First-principles data

GaMnNi6 [P4/mmm, tetragonal] | PBEsol | magnetic moment per formula unit 4.82 μB
CaLiSb [P4/nmm, tetragonal] | r2SCAN+rVV10 | magnetic moment per formula unit 0.00 μB
Na4MgAlAs3 [P21/c] | r2SCAN | magnetic moment per formula unit 0.00 μB
AlWO4 [C2/m] | HSE06 | magnetic moment per formula unit 0.00 μB
CaMnPb [P4/nmm, tetragonal] | WC+SOC (remark: not the ground state) | magnetic moment per formula unit 3.83 μB
AlBi2MnO6 [R3, rhombohedral] | r2SCAN (remark: another spin order may be lower) | magnetic moment per formula unit 4.0 μB
CdCoO3 [C2/c, monoclinic] | LAK (remark: another spin order may be lower) | magnetic moment per formula unit 2.99 μB
Hf6CoGa2 [P-62m] | r2SCAN (remark: the magnetic order is undecided) | magnetic moment per formula unit 0.4 μB